CdCl2-type nickelous chloride by PBE+D3(BJ) => unit cell volume (hexagonal axes) 175.9 Å³, number of atoms in the cell 9